TiNiGe (Pnma, #62) by DFT (r2SCAN) → Cv (T = 50 K) 11.4 J/(mol K), Cv (T = 100 K) 37.2 J/(mol K), Cv (T = 200 K) 61.2 J/(mol K), Cv (T = 298 K) 68.1 J/(mol K), Cv (T = 600 K) 73.2 J/(mol K), Cv (T = 1000 K) 74.1 J/(mol K)
Sc₆IrP₂ (P6̄2m, #189) by DFT (r2SCAN) → formation energy relative to the convex hull 72 meV atom⁻¹, E_coh per atom 5.26 eV atom⁻¹, density of states at the Fermi energy 0.51 per eV per atom, bare Sommerfeld coefficient 10.89 mJ/(mol K²), mass density 4.99 g/cc, formation energy with SOC -1.030 eV atom⁻¹